{"formula": "orthorhombic MnFeB", "sg": "Cmcm, No. 63", "xc": "r2SCAN meta-GGA", "volume [Å³/atom]": 9}